DFT results

DFT-PBEsol gives triclinic ScAl₃O₆ (space group P1, No. 1) an ion-clamped dielectric constant of 2.84, a minimum optical phonon frequency at q = 0 of 134 cm-1 and a top of the phonon spectrum at Γ with the LO–TO correction applied of 989 cm-1.
DFT-PBEsol gives Ba2BiNbO6 (space group I4/m) a hole effective mass (harmonic mean over directions) of 0.394 m₀.
HSEsol gives K2SeBr2Cl4 (space group I4/m) a calculated Eg (direct) of 3.30 eV, a crystal density of 3.01 g/cm3 and an energy above the lowest-energy combination of other phases of 2 meV/atom.
DFT-PBEsol gives hexagonal YGa₂ (space group P6/mmm, No. 191) (at p = 4 GPa) a near-Fermi-level density of states (DOS, window half-width ≈ 0.2 eV) of 0.441 states/eV per atom, a mean carrier speed at the Fermi energy of 6.000 10⁵ m/s, a directionally averaged bare plasma frequency of 4.912 eV, a free-carrier plasma energy in the ab plane of 5.282 eV, a Drude plasma energy ħω_p along the c axis of 4.072 eV and a direction-averaged resistivity scaling figure of merit (ρ0λ) of 14.31 10⁻¹⁶ Ω m².
DFT-PBEsol gives Li2O (space group Fm-3m) (-1.2% biaxial strain in the (111) plane) a lowest q = 0 optical phonon frequency ν_opt (minus sign if imaginary) of 445.2 cm-1.
DFT-r2SCAN predicts that hexagonal LiSrP (space group P6₃/mmc, No. 194) has a crystal density of 3.13 g/cm3, an energy above the lowest-energy combination of other phases of -69 meV/atom and a cohesive energy (E_coh) of 3.41 eV/atom.
DFT-r2SCAN gives orthorhombic BAlNP (space group Pmm2, No. 25) a near-Fermi-level density of states (DOS, window half-width ≈ 0.2 eV) of 0.162 states/eV per atom, a mean carrier speed at the Fermi energy of 8.485 10⁵ m/s, a directionally averaged bare plasma frequency of 5.705 eV and a direction-averaged resistivity scaling figure of merit (ρ0λ) of 14.74 10⁻¹⁶ Ω m².
PET-OMat-S (machine-learned potential) predicts that a neutral B-on-As antisite (site 3 of 4) in GaB5As6 (space group Pmm2) (24-atom cell, from the pure elements) has a defect formation enthalpy ΔHf of 2.30 eV.